Simulation summary

Q: What does r²SCAN + SOC give for electrons in the conduction band of rhombohedral Ru3 Sb2 Zr2 [#160] (remark: The undoped crystal's own electrons and holes change the coefficient by 10 μV/K or more up to 10¹⁹ per cm³ at 600 K and up to 10²⁰ at 900 K, and the second set's often at heavier doping and lower temperature too. Those values, of which some even have their sign reversed, hang on the gap, and on giving electrons and holes the same relaxation time. HSE06 gives these bands a gap of 1.15 eV)?
A: The max. power factor/τ (T = 300 K) is 35 ×10¹⁰ W/(m K² s), the max. power factor/τ (T = 600 K) is 45 ×10¹⁰ W/(m K² s) and the max. power factor/τ (T = 900 K) is 45 ×10¹⁰ W/(m K² s).

Task: estimate the r²SCAN + SOC result for electrons in Sr(OH)I [Pnma].
Answer: max. power factor/τ (T = 300 K) 3.1 ×10¹⁰ W/(m K² s), max. power factor/τ (T = 600 K) 15 ×10¹⁰ W/(m K² s) and max. power factor/τ (T = 900 K) 30 ×10¹⁰ W/(m K² s)

Task: estimate the r²SCAN + SOC result for electrons in the conduction band of cubic N4 Ta2 Zn1 [#227] (remark: The undoped crystal's own electrons and holes change the coefficient by 10 μV/K or more up to 10¹⁸ per cm³ at 600 K and up to 10¹⁹ at 900 K, and the second set's often at heavier doping and lower temperature too. Those values hang on the gap, and on giving electrons and holes the same relaxation time. r2SCAN usually makes a gap too narrow. HSE06 gives these bands a gap of 1.10 eV).
Answer: max. power factor/τ (T = 300 K) 3.7 ×10¹⁰ W/(m K² s), max. power factor/τ (T = 600 K) 10 ×10¹⁰ W/(m K² s) and max. power factor/τ (T = 900 K) 19 ×10¹⁰ W/(m K² s)

Task: estimate the r²SCAN + SOC result for holes in CuP10 [P-1] (remark: The undoped crystal's own electrons and holes change the coefficient by 10 μV/K or more up to 10¹⁸ per cm³ at 900 K, and the second set's often at heavier doping and lower temperature too. Those values hang on the gap, and on giving electrons and holes the same relaxation time. r2SCAN usually makes a gap too narrow. HSE06 gives these bands a gap of 1.67 eV).
Answer: max. power factor/τ (T = 300 K) 11 ×10¹⁰ W/(m K² s), max. power factor/τ (T = 600 K) 14 ×10¹⁰ W/(m K² s) and max. power factor/τ (T = 900 K) 15 ×10¹⁰ W/(m K² s)